With DFT-PBEsol, we obtain for Al3Ga2P5 [Imm2] a minimum optical phonon frequency ω_min at the Γ point (imaginary modes negative) of 90.98 cm⁻¹, an orientation-averaged linear thermal expansion coefficient αL(300 K) of 3.254 ×10⁻⁶ K⁻¹, a mode-averaged Grüneisen parameter at T = 300 K of 0.487, a constant-pressure heat capacity at 300 K of 211.3 J/(mol K) and a standard entropy at 298.15 K of 236.1 J/(mol K). With PBEsol+DMFT, we obtain for WNb6Si [Pm-3] (on the lattice of V6WSi) an electronic heat capacity coefficient of 11.136 mJ/(mol K²). With DFT-r2SCAN, we obtain for Al4GaAs5 [I-4m2] a minimum optical phonon frequency ω_min at the Γ point (imaginary modes negative) of 67.11 cm⁻¹, an orientation-averaged linear thermal expansion coefficient αL(300 K) of 4.219 ×10⁻⁶ K⁻¹, a mode-averaged Grüneisen parameter at T = 300 K of 0.594, a constant-pressure heat capacity at 300 K of 222.2 J/(mol K) and a standard entropy at 298.15 K of 283.0 J/(mol K). Calculations on TiPt6Cu5 [Cmmm] with DFT-r2SCAN yield an energy above the ground-state hull of 0.0 meV atom⁻¹, an E_coh per atom of 5.28 eV/atom, a D(EF) of 0.38 per eV per atom, a γ_band of 10.7 mJ/(mol K²), a ρ of 15.49 g/cc and a formation energy with SOC of -0.408 eV/atom. Calculations on glassy Te-Sb-Ge (33 at.% Sb and 32 at.% Ge, balance Te) with r²SCAN+rVV10 (remark: a learned potential made the glass) yield a vibrational entropy (300 K) of 5.52 k_B per atom and a ZPE of 20.8 meV atom⁻¹. Calculations on a-Co-B-W (14 at.% B and 5 at.% W, balance Co) with DFT-r2SCAN (remark: a learned potential made the glass) yield a vibrational entropy (300 K) of 3.28 k_B per atom and a ZPE of 43.8 meV atom⁻¹. With DFT-r2SCAN, we obtain for Au2Cu [I4/mmm] an energy above the ground-state hull of 0.0 meV atom⁻¹, an E_coh per atom of 3.63 eV/atom, a D(EF) of 0.28 per eV per atom, a γ_band of 1.95 mJ/(mol K²), a ρ of 16.27 g/cc and a formation energy with SOC of -0.054 eV/atom. With DFT-r2SCAN, we obtain for NiLa2Si3 [P6/mmm] an energy above the ground-state hull of 0.0 meV atom⁻¹, an E_coh per atom of 5.30 eV/atom, a D(EF) of 0.55 per eV per atom, a γ_band of 7.80 mJ/(mol K²) and a ρ of 5.53 g/cc. Calculations on Rb2NaMoF6 [Fm-3m] with r²SCAN+U yield a heat capacity at 50 K and constant volume of 75 J/(mol K), a heat capacity at 100 K and constant volume of 142 J/(mol K), a heat capacity at 200 K and constant volume of 200 J/(mol K), a heat capacity at 298 K and constant volume of 223 J/(mol K), a heat capacity at 600 K and constant volume of 242 J/(mol K) and a heat capacity at 1000 K and constant volume of 247 J/(mol K). Calculations on Ga3Pt2Ti3 [P-62m] with DFT-r2SCAN yield an energy above the ground-state hull of 84 meV atom⁻¹, an E_coh per atom of 4.97 eV/atom, a D(EF) of 0.40 per eV per atom, a γ_band of 7.52 mJ/(mol K²), a ρ of 9.63 g/cc and a formation energy with SOC of -0.725 eV/atom. Calculations on WCrN2 [Pmm2] with PET-OMAD-S (machine-learned potential) yield a minimum optical phonon frequency ω_min at the Γ point (imaginary modes negative) of 153.8 cm⁻¹, an orientation-averaged linear thermal expansion coefficient αL(300 K) of 7.262 ×10⁻⁶ K⁻¹, a mode-averaged Grüneisen parameter at T = 300 K of 2.063, a constant-pressure heat capacity at 300 K of 78.88 J/(mol K) and a standard entropy at 298.15 K of 76.00 J/(mol K). Calculations on Al2PtTi [P4/mmm] with DFT-PBEsol yield a minimum optical phonon frequency ω_min at the Γ point (imaginary modes negative) of 132.9 cm⁻¹, an orientation-averaged linear thermal expansion coefficient αL(300 K) of 10.80 ×10⁻⁶ K⁻¹, a mode-averaged Grüneisen parameter at T = 300 K of 2.030, a constant-pressure heat capacity at 300 K of 93.16 J/(mol K) and a standard entropy at 298.15 K of 114.68 J/(mol K). With PET-OMAD, anharmonic (SCPH), at 300 K, on a structure that the potential relaxed and DFT didn't, we obtain for CaCdC2N4 [R-3m] (temperature: 300) a MLIP-based SCPH volume V at T = 300 K of 13.82 Å³/atom and a vibrational entropy at 300 K by SCPH in a learned potential of 156.8 J/(mol K). Calculations on C15 Ni2La [Fd-3m] with DFT-r2SCAN yield a λe-ph of 0.36, a Σλ_ν/λ for the three lowest phonon branches (ν = 1–3) of 54 %, a critical temperature for superconductivity of 0.00 K, an anisotropic Tc of 0.14 K, a γ (with electron-phonon mass enhancement) of 4.4 mJ/(K² mol of formula units) and a total DOS at the Fermi level (both spins) of 0.46 per eV per atom. Measurements on Ni2La (phase not stated) find a Sommerfeld coefficient of 12.519 mJ/(mol K²) (low-temperature heat capacity). With r²SCAN+U, we obtain for RhCoAsO6 [P-31c] a heat capacity at 50 K and constant volume of 14.4 J/(mol K), a heat capacity at 100 K and constant volume of 52.2 J/(mol K), a heat capacity at 200 K and constant volume of 120.6 J/(mol K), a heat capacity at 298 K and constant volume of 162.0 J/(mol K), a heat capacity at 600 K and constant volume of 205.2 J/(mol K) and a heat capacity at 1000 K and constant volume of 216.9 J/(mol K). With DFT-r2SCAN, we obtain for Mn5Si3-type Y5Si3 a constant-pressure heat capacity at 300 K of 192.8 J/(mol K), a specific heat capacity at 300 K of 0.365 kJ/(kg K) and an electronic contribution to the heat capacity of 3.2 J/(mol K). Experiment gives Y5Si3 (P63/mcm) a heat capacity of 187.1 J/(mol K) (293.8 K).